Simulation summary

Dy3Ni3Cu in Cmcm, (021) surface, no spin by r2SCAN -> surface energy 1.25 J/m2
Rh<sub>3</sub>Zn<sub>2</sub>Sb (rhodium zinc antimonide) in P-3m1, (11-20) facet, slab thickness = 8.7 Å by r2SCAN -> surface energy 1.27 J/m2
Cu<sub>2</sub>BeSiSe<sub>4</sub> in I-42m, (102) facet, Cu<sub>2</sub>BeSiSe<sub>4</sub>-terminated, with Cu<sub>2</sub>BeSiSe<sub>4</sub> beneath by r2SCAN -> surface energy 0.44 J/m2
ordered HgSn<sub>0.5</sub>Si<sub>0.5</sub>P<sub>2</sub> in I-4, (114) facet by r2SCAN -> surface energy 0.64 J/m2
ScCo in Pm-3m, (211) surface by r2SCAN -> surface energy 2.12 J/m2
cubic Li<sub>3</sub>Bi in Fm-3m, (331) facet by r2SCAN -> surface energy 0.51 J/m2
NaPrTiO<sub>4</sub> (sodium praseodymium titanium oxide) in P4/nmm, (001) facet, Na-terminated, with O beneath by r2SCAN -> surface energy 0.45 J/m2
OsB (osmium boride) in P-6m2, (10-11) facet by PBEsol -> surface energy 3.63 J/m2